First-principles data

compound; theory; remark; calculated E_g including tail states [eV]
amorphous 33.3Al2O3-45SiO2-21.7Ta2O5 (mol%); DFT (r2SCAN); a learned potential made the glass; 3.766
amorphous 52.8Al2O3-40SiO2-7.2Sc2O3 (mol%); DFT (r2SCAN); a learned potential made the glass; 4.422
amorphous 83.5SiO2-7.1Y2O3-6.6TiO2-2.7La2O3 (mol%); hybrid DFT (HSE06); a learned potential made the glass; 5.222
amorphous 61.3Al2O3-27.4Sc2O3-11.3SiO2 (mol%); hybrid DFT (HSE06); a learned potential made the glass; 5.502